Calculated properties

1. CaMg3O12Si4 in #5: r²SCAN unit-cell volume (40 atoms) 433.2 Å³
2. Fe2MoV5 in #139: r²SCAN volume of the unit cell 210.1 Å³, number of formula units Z 2
3. Sr2SiO4 in I4/mmm: rigid-ion Morse (force field) unit cell volume 174.8 Å³, number of atoms in the cell 14, volume per atom 12.49 Å³
4. NbSi8W3 in #47: AM05 unit-cell volume (12 atoms) 162.7 Å³
5. B2FeMoW in #65: SevenNet-l3i5 (machine-learned potential) unit cell volume (20 atoms) 210.5 Å³, volume per atom 10.53 Å³
6. Mo2O12S3 in #148: r²SCAN conventional cell volume (hexagonal axes, Z = 6) 1415 Å³
7. NbV3W4Zr4 in #10: PET-OMAD-S (machine-learned potential) unit cell volume (Z = 1) 209.7 Å³
8. AlAs2Ga6P5 in #160: PBEsol unit cell volume (hexagonal axes) 875.6 Å³, number of formula units Z 3